At the DFT (r2SCAN) level, τ-MnAl [P4/mmm] (at 600 K) shows a frequency ω at which the normalized cumulative κ_L of 100 nm grains reaches 50% of 159 1/cm and a frequency ω at which the normalized cumulative κ_L of 100 nm grains reaches 90% of 275 1/cm.
At the DFT (r2SCAN) level, O3-type NaCrS2 [R-3m] (at 600 K) shows a frequency ω at which the normalized cumulative κ_L of 100 nm grains reaches 50% of 117 1/cm and a frequency ω at which the normalized cumulative κ_L of 100 nm grains reaches 90% of 254 1/cm.
According to DFT (r2SCAN), K4PbO4 [P-1, triclinic] (300 K) has a frequency ω at which the normalized cumulative κ_L of 100 nm grains reaches 50% of 39 1/cm and a frequency ω at which the normalized cumulative κ_L of 100 nm grains reaches 90% of 130 1/cm.
According to DFT (r2SCAN), ordered Hg0.5Zn0.5S [Pmn21, orthorhombic] (300 K) has a frequency ω at which the normalized cumulative κ_L of 100 nm grains reaches 50% of 71 1/cm and a frequency ω at which the normalized cumulative κ_L of 100 nm grains reaches 90% of 151 1/cm.
At the DFT (r2SCAN) level, BaCoOS [Cmcm, orthorhombic] (600 K) shows a frequency ω at which the normalized cumulative κ_L of 100 nm grains reaches 50% of 59 1/cm and a frequency ω at which the normalized cumulative κ_L of 100 nm grains reaches 90% of 221 1/cm.
At the DFT (r2SCAN) level, pyrochlore gadolinium pyrogermanate (300 K) shows a frequency ω at which the normalized cumulative κ_L of 100 nm grains reaches 50% of 92 1/cm and a frequency ω at which the normalized cumulative κ_L of 100 nm grains reaches 90% of 265 1/cm.
According to r²SCAN+rVV10, AcPaS4 [P4/mmm, tetragonal] (300 K) has a frequency ω at which the normalized cumulative κ_L of 100 nm grains reaches 50% of 63 1/cm and a frequency ω at which the normalized cumulative κ_L of 100 nm grains reaches 90% of 211 1/cm.
At the DFT (r2SCAN) level, CaCu(AsO4)(OH) (calcium copper arsenate hydroxide) [P212121, orthorhombic] (600 K) shows a frequency ω at which the normalized cumulative κ_L of 100 nm grains reaches 50% of 64 1/cm and a frequency ω at which the normalized cumulative κ_L of 100 nm grains reaches 90% of 156 1/cm.
According to DFT (r2SCAN), HgBeSe2 [Pna21, orthorhombic] (300 K) has a frequency ω at which the normalized cumulative κ_L of 100 nm grains reaches 50% of 30 1/cm and a frequency ω at which the normalized cumulative κ_L of 100 nm grains reaches 90% of 148 1/cm.
According to r²SCAN+U, MnVSbO6 [Pbcn, orthorhombic] (600 K) has a frequency ω at which the normalized cumulative κ_L of 100 nm grains reaches 50% of 89 1/cm and a frequency ω at which the normalized cumulative κ_L of 100 nm grains reaches 90% of 282 1/cm.
According to DFT (r2SCAN), SrTm2O4 [Pnma, orthorhombic] (300 K) has a frequency ω at which the normalized cumulative κ_L of 100 nm grains reaches 50% of 86 1/cm and a frequency ω at which the normalized cumulative κ_L of 100 nm grains reaches 90% of 163 1/cm.
According to DFT (r2SCAN), Sr2CuGaO3S [P4/nmm, tetragonal] (300 K) has a frequency ω at which the normalized cumulative κ_L of 100 nm grains reaches 50% of 109 1/cm and a frequency ω at which the normalized cumulative κ_L of 100 nm grains reaches 90% of 404 1/cm.
At the DFT (r2SCAN) level, Ca2PtN2 [I4/mmm, tetragonal] (600 K) shows a frequency ω at which the normalized cumulative κ_L of 100 nm grains reaches 50% of 76 1/cm and a frequency ω at which the normalized cumulative κ_L of 100 nm grains reaches 90% of 222 1/cm.
According to r²SCAN+rVV10, PtGeS4 [C2/m] (at 300 K) has a frequency ω at which the normalized cumulative κ_L of 100 nm grains reaches 50% of 86 1/cm and a frequency ω at which the normalized cumulative κ_L of 100 nm grains reaches 90% of 165 1/cm.
At the DFT (r2SCAN) level, MnP-type zirconium monotelluride (600 K) shows a frequency ω at which the normalized cumulative κ_L of 100 nm grains reaches 50% of 71 1/cm and a frequency ω at which the normalized cumulative κ_L of 100 nm grains reaches 90% of 131 1/cm.
At the r²SCAN+U level, Mn3SiO4F2 [Pnma, orthorhombic] (600 K) shows a frequency ω at which the normalized cumulative κ_L of 100 nm grains reaches 50% of 66 1/cm and a frequency ω at which the normalized cumulative κ_L of 100 nm grains reaches 90% of 240 1/cm.
At the DFT (r2SCAN) level, K3BiO4 [P-1] (at 300 K) shows a frequency ω at which the normalized cumulative κ_L of 100 nm grains reaches 50% of 39 1/cm and a frequency ω at which the normalized cumulative κ_L of 100 nm grains reaches 90% of 165 1/cm.
According to r²SCAN+rVV10, Ba2Bi2O2Se3 [C2/m, monoclinic] (600 K) has a frequency ω at which the normalized cumulative κ_L of 100 nm grains reaches 50% of 43 1/cm and a frequency ω at which the normalized cumulative κ_L of 100 nm grains reaches 90% of 303 1/cm.
At the r²SCAN+rVV10 level, Sr2Ca2Sb2O [I4/mmm, tetragonal] (600 K) shows a frequency ω at which the normalized cumulative κ_L of 100 nm grains reaches 50% of 66 1/cm and a frequency ω at which the normalized cumulative κ_L of 100 nm grains reaches 90% of 211 1/cm.
At the DFT (r2SCAN) level, BiAu3O6 [C2/m, monoclinic] (300 K) shows a frequency ω at which the normalized cumulative κ_L of 100 nm grains reaches 50% of 62 1/cm and a frequency ω at which the normalized cumulative κ_L of 100 nm grains reaches 90% of 268 1/cm.
According to DFT (r2SCAN), InPS4 [I-4] (at 600 K) has a frequency ω at which the normalized cumulative κ_L of 100 nm grains reaches 50% of 43 1/cm and a frequency ω at which the normalized cumulative κ_L of 100 nm grains reaches 90% of 67 1/cm.
At the r²SCAN+rVV10 level, CsScGeS3 [P21/m, monoclinic] (600 K) shows a frequency ω at which the normalized cumulative κ_L of 100 nm grains reaches 50% of 57 1/cm and a frequency ω at which the normalized cumulative κ_L of 100 nm grains reaches 90% of 204 1/cm.
According to r²SCAN+U, V2MoF8 [C2/m] (at 300 K) has a frequency ω at which the normalized cumulative κ_L of 100 nm grains reaches 50% of 77 1/cm and a frequency ω at which the normalized cumulative κ_L of 100 nm grains reaches 90% of 260 1/cm.
At the DFT (r2SCAN) level, Y4MnOSe6 [P63mc, hexagonal] (300 K) shows a frequency ω at which the normalized cumulative κ_L of 100 nm grains reaches 50% of 70 1/cm and a frequency ω at which the normalized cumulative κ_L of 100 nm grains reaches 90% of 173 1/cm.
At the DFT (r2SCAN) level, BaLa2WO7 [P21/c, monoclinic] (300 K) shows a frequency ω at which the normalized cumulative κ_L of 100 nm grains reaches 50% of 48 1/cm and a frequency ω at which the normalized cumulative κ_L of 100 nm grains reaches 90% of 160 1/cm.
At the DFT (r2SCAN) level, TiMnIrGe [F-43m] (at 300 K) shows a frequency ω at which the normalized cumulative κ_L of 100 nm grains reaches 50% of 97 1/cm and a frequency ω at which the normalized cumulative κ_L of 100 nm grains reaches 90% of 237 1/cm.
According to r²SCAN+U, Ba2Mo3O10 [C2/m, monoclinic] (300 K) has a frequency ω at which the normalized cumulative κ_L of 100 nm grains reaches 50% of 61 1/cm and a frequency ω at which the normalized cumulative κ_L of 100 nm grains reaches 90% of 314 1/cm.
At the DFT (r2SCAN) level, RbGdW2O8 [C2/c, monoclinic] (600 K) shows a frequency ω at which the normalized cumulative κ_L of 100 nm grains reaches 50% of 60 1/cm and a frequency ω at which the normalized cumulative κ_L of 100 nm grains reaches 90% of 604 1/cm.
According to DFT (r2SCAN), CuCo4GaS8 [F-43m, cubic] (300 K) has a frequency ω at which the normalized cumulative κ_L of 100 nm grains reaches 50% of 88 1/cm and a frequency ω at which the normalized cumulative κ_L of 100 nm grains reaches 90% of 198 1/cm.
According to r²SCAN+rVV10, Y4AgBiS8 [R3m, rhombohedral] (600 K) has a frequency ω at which the normalized cumulative κ_L of 100 nm grains reaches 50% of 34 1/cm and a frequency ω at which the normalized cumulative κ_L of 100 nm grains reaches 90% of 145 1/cm.
At the DFT (r2SCAN) level, BaHo2PdO5 [P4/mbm, tetragonal] (300 K) shows a frequency ω at which the normalized cumulative κ_L of 100 nm grains reaches 50% of 81 1/cm and a frequency ω at which the normalized cumulative κ_L of 100 nm grains reaches 90% of 343 1/cm.
According to r²SCAN+U, Ba2FeRuO6 [Fm-3m, cubic] (300 K) has a frequency ω at which the normalized cumulative κ_L of 100 nm grains reaches 50% of 104 1/cm and a frequency ω at which the normalized cumulative κ_L of 100 nm grains reaches 90% of 276 1/cm.